Computed values

When HgMgBa2As4 (No. 119) is calculated with r2SCAN, the unit cell volume is 431.7 Å³ and the number of formula units Z is 2.
When In3ScC3 (No. 194) is calculated with HSE06, the cell volume (Z = 2) is 214.4 Å³ and the volume per atom is 15.31 Å³.
When MoRb10As14O2S2I2 (No. 1) is calculated with r2SCAN, the unit-cell volume is 1160 Å³, the number of formula units Z is 1 and the volume per atom is 37.43 Å³.
We ran PBEsol on Fe4Mo (No. 139) and found that its unit-cell volume (10 atoms) is 118.1 Å³.